{"compound": "Sr3Pd3Cd", "space_group": "#63", "method": "r2SCAN", "net magnetic moment [μB/formula unit]": 0.00}
{"compound": "K2MnHgCl6", "space_group": "#2", "method": "r2SCAN+rVV10", "remark": "not the ground state", "total spin moment per formula unit [μB]": 5.0}
{"compound": "NiAu", "space_group": "P4/nmm", "method": "PBEsol+SOC", "net moment [μB/formula unit]": 0.48}
{"compound": "KSc24Te27", "space_group": "#189", "method": "r2SCAN+rVV10", "net magnetic moment [μB/formula unit]": 0.00}
{"compound": "FePtPdCo", "space_group": "I-4m2", "method": "LDA", "total spin moment per formula unit [μB]": 5.48}
{"compound": "VS2", "space_group": "#160", "method": "PBEsol", "remark": "other calculations of this phase find no net moment", "magnetic moment per formula unit [μB]": 0.58}
{"compound": "SrAlRuO5", "space_group": "#15", "method": "r2SCAN", "net moment per formula unit [μB]": 0.00}
{"compound": "Zr3SnO8", "space_group": "P2", "method": "HSE06", "net moment m per formula unit [μ_B]": 0.00}
{"compound": "PuVO4", "space_group": "I41/amd", "method": "r2SCAN+U", "net magnetic moment [μB/formula unit]": 0.00}
{"compound": "CsBa3Mg7Al9N16", "space_group": "#1", "method": "r2SCAN", "total spin moment [μB/formula unit]": 0.00}
{"compound": "Hf2Sn3O10", "space_group": "#31", "method": "HSE06", "total magnetic moment per formula unit [μB]": 0.00}
{"compound": "fct PtFe", "method": "LDA", "magnetic moment [μB per formula unit]": 3.11}
{"compound": "Ti2SnO", "space_group": "P63/mmc", "method": "r2SCAN", "net moment per formula unit [μB]": 0.00}
{"compound": "Zn3Al24O40", "space_group": "#8", "method": "r2SCAN", "remark": "the magnetic order is undecided", "magnetic moment per formula unit [μB]": 1.99}
{"compound": "K2IrBr2F4", "space_group": "C2/m", "method": "r2SCAN", "remark": "the magnetic order is undecided", "total magnetic moment per formula unit [μB]": 1.00}
{"compound": "SrCaLaH7", "space_group": "P3m1", "method": "r2SCAN", "magnetic moment [μB/formula unit]": 0.00}